Hf3Te2 (I4/mmm) by r2SCAN meta-GGA → Drude plasma frequency calculated with r2SCAN 2.99 eV, ρ(300 K) for 8 nm × 8 nm wire from r2SCAN 61.2 μΩ·cm, ρ_ph(77 K) from Ziman's formula with r2SCAN 13.21 μΩ·cm, phonon-limited (1/ρ)(dρ/dT) at T = 300 K from r2SCAN 0.34 % per K, Drude relaxation time at 300 K (r2SCAN) 8.9 fs, resistivity anisotropy ρ_max/ρ_min 11.41
triclinic Nd6 O25 Ti8 (P1̄, no. 2) by r2SCAN meta-GGA (remark: without LO-TO splitting) → top zone-centre optical mode 1036 cm⁻¹